First-principles data

triclinic ZnB₄Sb₃ (P1̄) by r2SCAN+rVV10 -> conventional cell volume 861.6 Å³, number of formula units Z 6
tetragonal MoIr (P4/mmm) by PET-OMAD-S (machine-learned potential) -> cell volume V 29.07 Å³, number of atoms in the cell 2, volume per atom 14.53 Å³